At the r2SCAN level, Fe$_{2}$O(AsO$_{4}$) (space group I4$_{1}$/amd) shows a net magnetic moment of 0.00 μB per formula unit. At the r2SCAN level, Y4InSi (space group P21/m) shows a total magnetic moment of 0.80 μB/formula unit. At the r2SCAN level, Au$_{2}$Be (space group I4/mmm) shows a total magnetic moment per formula unit of 0.00 μB. According to r²SCAN+rVV10, MgHg$_{4}$SeS$_{4}$ (space group P2$_{1}$) has a magnetic moment of 0.00 μB/formula unit. According to vdW-DF2, VPSiO (space group Pmc2$_{1}$) (remark: not the ground state) has a total magnetic moment per formula unit of 0.41 μB. At the r2SCAN level, Ti3Pd4Sn2 (space group P-3m1) shows a magnetic moment per formula unit of 2.2 μB. At the r²SCAN+rVV10 level, Rh$_{2}$OS$_{2}$ (space group C2/c) shows a total magnetic moment of 0.00 μB/formula unit. At the r2SCAN level, UH2Te (space group Pmmn, no. 59) shows a magnetic moment of 0.00 μB per formula unit. According to HSE06, LaCo$_{2}$In$_{2}$B (space group P4/mmm) (remark: another spin order may be lower) has a total spin moment of 2.64 μB/formula unit. At the r²SCAN+rVV10 level, Hg2ICl (space group P-421m) shows a total spin moment of 0.00 μB/formula unit. According to rev-vdW-DF2, MnNbI$_{6}$ (space group P$\bar{3}$1m) has a total spin moment per formula unit of 4.00 μB. According to r2SCAN, K$_{2}$Mg$_{2}$TeO$_{6}$ (space group C2/m) has a net magnetic moment of 0.00 μB per formula unit. According to PBE, beta-MnB has a total spin moment of 1.8 μB/formula unit. According to LDA+U, HfVF$_{6}$ (space group Fm$\bar{3}$m) (remark: other calculations of this phase find no net moment) has a net moment per formula unit of 3.00 μB. At the r²SCAN+U level, Rb$_{3}$Ca$_{2}$UO$_{6}$ (space group C2/m) shows a net magnetisation per formula unit of 1.00 Bohr magnetons. At the PBEsol level, FeCo$_{2}$Al$_{3}$ (space group P4/mmm) shows a net magnetic moment of 0.38 μB/formula unit.